Computed values

Compound & Symmetry & System & Functional & Remark & Result \\
\hline
monoclinic AgZnAsS3 & No. 9 & - & r²SCAN & - & effective LO phonon energy ħω_LO 28 meV \\
monoclinic Mg8IrAu2 & No. 12 & (100) face, MgAu-terminated, with Mg beneath & r²SCAN & - & E_vac − EF 4.01 eV \\
AsOF & P21/c & Mg substituting for As, 1 in 8 & DFT-LDA & doubtful: it includes the strain energy of another functional's geometry & ΔE_sub -2.15 eV \\
rhombohedral Ba6Lu2W3O18 & No. 166 & at 600 K & r²SCAN & - & lattice contribution to the thermal conductivity 1.5 W m-1 K-1; κL (isotopically pure) 1.5 W m-1 K-1; lattice thermal conductivity κL for 100 nm grains 1.4 W m-1 K-1; lattice heat diffusivity 0.58 mm²/s; constant-volume volumetric heat capacity ρc_v 2.67 MJ/(m³ K); heat-capacity-weighted anharmonic linewidth (% of frequency) 5.4 \\
Pt4GaSn & P4/mmm & - & GGA-PBEsol & - & mean atomic volume 17.7 Å³/atom \\
rhombohedral ordered Ta1.5Nb1.5Pt & No. 155 & - & r²SCAN & - & mean atomic volume 17.3 Å³/atom \\
Ba2SrPt & Cmcm & - & r²SCAN+rVV10 & - & bulk interlayer spacing 7.28 Å; d_min (interlayer, atom to atom) 4.53 Å \\
monolayer TiS3 on In(001) & - & - & r²SCAN+rVV10 with HSE06 band edges & this method failed a lab check: a barrier's change between two contacts, against spectra & Ec − EF at the interface 0.192 eV; EF − Ev at the interface 0.923 eV \\
Mg2AsN3 & Cmc21 & Al on Mg's site, in equilibrium with the phases into which the crystal would decompose & r²SCAN with HSE06 band edges & - & defect formation enthalpy with the Fermi energy at midgap 0.89 eV \\
triclinic C13H10CrO5S & No. 2 & - & r²SCAN+rVV10 & - & electron density-of-states effective mass 8.7 m0; conduction-band effective DOS at room temperature 6.4e+20 per cm³; splitting between the lowest and second-lowest conduction bands 0.15 eV; density-of-states mass md* for holes 20 m0; effective density of states for holes at room temperature 2.2e+21 per cm³; valence-band separation Ev1 − Ev2 0.03 eV \\
Co (0001)/berlinite-structured GaPO4 (01−12) stack & - & - & r²SCAN+rVV10 & this method failed a lab check: a work of adhesion's change between two substrates & reversible work per unit area to separate the interface into two free surfaces 1.24 J/m²; work of adhesion (lesser of the work of separation and twice the metal surface energy) 1.24 J/m²; Young contact angle θY 121 degrees \\
orthorhombic Y2ZnS4 & No. 62 & Li_Zn & DD-RSH-CAM & further charges may be stable & (-/+) transition level above the valence band 0.59 eV; (-/+) transition level below the conduction band 3.38 eV \\
rhombohedral LaGaF6 & No. 166 & - & r²SCAN shifted to the HSE06 gap & - & energy at which direct absorption first reaches 1 per micrometre 9.00 eV; calculated absorption onset relative to the band gap 0.35 eV; energy at which direct absorption first reaches 10 per micrometre 9.42 eV; α at 589 nm (direct transitions only) 0.00 per μm; maximum theoretical PV efficiency for a 0.5-micrometer-thick absorber (direct absorption only) 0.0 % \\
monoclinic Nb2SiTe4 & No. 14 & - & r²SCAN+rVV10 shifted to the HSE06 gap & - & calculated absorption onset relative to the band gap 0.26 eV; energy at which direct absorption first reaches 10 per micrometre 1.19 eV; α at 589 nm (direct transitions only) 27 per μm; maximum theoretical PV efficiency for a 0.5-micrometer-thick absorber (direct absorption only) 7.6 % \\
hexagonal Sc3Zr3CuTe2 & No. 189 & - & r²SCAN & - & average interband ε₂ between 800 and 2500 nm 29 \\
orthorhombic Sc4GaCBi & No. 63 & - & r²SCAN & - & Ga-site Vzz -2.32 ×10²¹ V/m²; (Vxx − Vyy)/Vzz at the Ga site 0.13; absolute value of the nuclear quadrupole coupling constant of gallium 9.61 MHz; highest nuclear quadrupole resonance frequency of gallium 4.82 MHz; C-site Vzz 0.73 ×10²¹ V/m²; (Vxx − Vyy)/Vzz at the C site 0.15 \\
orthorhombic K3H2F & No. 71 & - & GGA-PBEsol & - & isotropic aggregate VS 2.666 km/s; Debye temperature derived from elastic moduli 320.4 K \\
hexagonal RbCmS2 & No. 194 & - & r²SCAN+rVV10 & - & max. atomic-sphere spin moment ms 6.70 μB; ΔE (lowest non-altermagnetic order minus lowest altermagnetic order) -10 meV per magnetic atom \\
monoclinic ordered InSb0.25As0.75 & No. 11 & - & HSE & - & calculated band gap 0.64 eV \\
orthorhombic Sr3PbTe4 & No. 47 & - & r²SCAN shifted to the HSE06 gap with spin–orbit coupling & - & calculated absorption onset relative to the band gap 0.10 eV; energy at which direct absorption first reaches 10 per micrometre 1.87 eV; maximum theoretical PV efficiency for a 0.5-micrometer-thick absorber (direct absorption only) 25.0 % \\
cubic SrRh4Sb12 & No. 204 & - & r²SCAN & - & average vacancy-set energy 0.86 eV \\
orthorhombic Sm3InS6 & No. 58 & - & r²SCAN & 4f levels left out & energy above the convex hull 0.0 meV/atom; ρ 5.63 g/cm3 \\
CaMn2O4 & Pbcm & - & MS2 & - & calculated band gap 2.12 eV \\
monoclinic BaMg3Zn2 & No. 12 & - & r²SCAN & - & Ba 5d partial density of states at the Fermi level per eV per Ba atom 1.34; Zn 3d partial density of states at the Fermi level per eV per Zn atom 0.006 \\